## BaNiCuSi (P6_3mc)
WC results
conventional cell volume (Z = 2): 159.4 Å³
volume per atom: 19.92 Å³

## NaGe3P3 (Pmc2_1)
B3LYP results
conventional cell volume: 339.5 Å³
number of atoms in the cell: 14
volume per atom: 24.25 Å³

## Cd2ZnTe3 (P3m1)
MACE-MPA-0 (machine-learned potential) results
conventional cell volume: 206.4 Å³
number of atoms in the cell: 6

## CdZn7S7Se (P3m1)
PET-OMAD-S (machine-learned potential) results
conventional cell volume: 323.3 Å³
number of formula units Z: 1

## Mg3BeP2N6 (P1)
PET-OMAD-S (machine-learned potential) results
conventional cell volume (12 atoms): 120.9 Å³

## Ba4Zn3Ga5 (P-6m2)
r2SCAN meta-GGA results
conventional cell volume: 344.0 Å³
number of formula units Z: 1

## Ir2Bi2SeS (P2_1)
r2SCAN+D3(BJ) results
conventional cell volume: 242.5 Å³
number of formula units Z: 2
volume per atom: 20.21 Å³

## Ga3TiSn2N2 (P3m1)
PET-OMat-S (machine-learned potential) results
conventional cell volume (8 atoms): 167.3 Å³

## NbVSi2As2 (P4mm)
r2SCAN meta-GGA results
conventional cell volume: 91.44 Å³
number of atoms in the cell: 6

## La3Sn (Pm-3m)
GGA-PBEsol results
conventional cell volume: 120.9 Å³
number of formula units Z: 1

## DyNiPtO4 (P-1)
r2SCAN+U results
conventional cell volume: 157.8 Å³
number of atoms in the cell: 14

## ordered ZrS0.5Se1.5 (P-3m1)
PBE+D3(BJ) results
conventional cell volume: 282.7 Å³
number of atoms in the cell: 12

## Sc3Al5N8 (Cm)
GGA-PBEsol results
conventional cell volume: 374.6 Å³
number of formula units Z: 2

## Sr2MgBi2 (Cmc2_1)
GGA-PBEsol results
conventional cell volume (Z = 4): 693.9 Å³

## WC-type molybdenum monocarbide
r2SCAN meta-GGA results
conventional cell volume (2 atoms): 20.67 Å³

## Ag2ClBr (Amm2)
GGA-PBEsol results
conventional cell volume (8 atoms): 169.3 Å³

## Cu3N2I3 (Pmma)
r2SCAN meta-GGA results
conventional cell volume: 414.4 Å³
number of formula units Z: 2

## Lu2O2Se (lutetium oxyselenide) (P-3m1)
SevenNet-l3i5 (machine-learned potential) results
conventional cell volume: 81.49 Å³
number of atoms in the cell: 5

## CaSc2Zn6 (P6/mmm)
SG4 results
conventional cell volume: 159.7 Å³
number of atoms in the cell: 9
volume per atom: 17.74 Å³

## In2Ga2SbBi3 (Pm)
GGA-PBEsol results
conventional cell volume: 216.0 Å³
number of atoms in the cell: 8

## PdPtF6 (R-3)
SG4 results
conventional cell volume (hexagonal axes, 24 atoms): 330.2 Å³

## Au2AlO2 (R-3m)
r2SCAN meta-GGA results
conventional cell volume (hexagonal axes, 15 atoms): 181.8 Å³
volume per atom: 12.12 Å³

## InAlNSb (R3m)
PET-MAD-S 1.6 (machine-learned potential) results
conventional cell volume (hexagonal axes): 258.8 Å³
number of formula units Z: 3
volume per atom: 21.57 Å³

## α-quartz silica (P3_221)
PBEsol+D3(BJ)-ATM results
conventional cell volume: 111.3 Å³
number of atoms in the cell: 9
volume per atom: 12.36 Å³